r2SCAN+rVV10 run on OsVTe3 [P21/m] finished: volume of the conventional unit cell = 255.9 Å³, number of formula units Z = 2, volume per atom = 25.59 Å³
r²SCAN run on rhombohedral Sr6MgZr(BO3)6 [#148] finished: conventional cell volume (hexagonal axes) = 1173 Å³, number of atoms in the cell = 96
r²SCAN run on Na2BaSn [Fm-3m] finished: cell volume = 491.2 Å³, number of atoms in the cell = 16
PBE run on triclinic Mg2Hf3Zr2O12 [#2] finished: conventional cell volume (Z = 1) = 226.3 Å³, volume per atom = 11.91 Å³
rMS-RPBEl run on face-centered cubic Ta finished: unit cell volume (4 atoms) = 73.55 Å³, volume per atom = 18.39 Å³
rVV10 run on La2GeBr2 [R-3m] finished: cell volume (hexagonal axes, Z = 3) = 506.8 Å³
r²SCAN run on monoclinic GeTaN3 [#12] finished: unit cell volume = 231.4 Å³, number of atoms in the cell = 20
MACE-MPA-0 (machine-learned potential) run on tetragonal LaSi2TaO8 [#119] finished: volume of the unit cell = 290.4 Å³, number of formula units Z = 2
PBEsol run on La2TiZnAs2O2 [P-4m2] finished: cell volume V (8 atoms) = 148.7 Å³
r²SCAN run on BeAl2C2 [P-3m1] finished: unit cell volume = 49.35 Å³, number of atoms in the cell = 5
HSE06 run on tetragonal BeCu2SnS4 [#121] finished: volume of the conventional unit cell (Z = 2) = 295.6 Å³
optB88-vdW run on beta-pyrochlore CsOs2O6 finished: volume of the conventional unit cell = 1066 Å³, number of formula units Z = 8
r2SCAN+rVV10 run on hexagonal CsCdAs [#194] finished: conventional cell volume (6 atoms) = 205.7 Å³
r2SCAN+rVV10 run on monoclinic SnTa2SeS4 [#14] finished: conventional cell volume = 690.9 Å³, number of formula units Z = 4
r2SCAN+SOC run on trigonal Y3CuZn2 [#164] finished: cell volume = 132.2 Å³, number of atoms in the cell = 6
r²SCAN run on rhombohedral SrNa6F8 [#148] finished: unit cell volume (hexagonal axes) = 622.3 Å³, number of atoms in the cell = 45
r²SCAN run on orthorhombic Bi3FeO6 [#36] finished: cell volume = 613.6 Å³, number of atoms in the cell = 40
PBE run on B1 MnO finished: unit cell volume (8 atoms) = 87.28 Å³
rMS-RPBEl run on trigonal InB3P2As2 [#156] finished: cell volume V (Z = 1) = 132.4 Å³
GFN1-xTB (tight binding) run on orthorhombic B3N2P [#44] finished: unit cell volume = 93.41 Å³, number of formula units Z = 2
r²SCAN run on orthorhombic Sr2Pt3Zn5 [#72] finished: unit cell volume (40 atoms) = 781.2 Å³
PET-OMat-S (machine-learned potential) run on TiSi2-type TiGe2 finished: unit cell volume (Z = 8) = 388.6 Å³, volume per atom = 16.19 Å³
vdW-DF2 run on monoclinic Na2PbO2 [#15] finished: unit cell volume (Z = 4) = 431.3 Å³
r²SCAN run on triclinic Ni28Pt4Ge30BAs [#1] finished: unit cell volume = 870.4 Å³, number of atoms in the cell = 64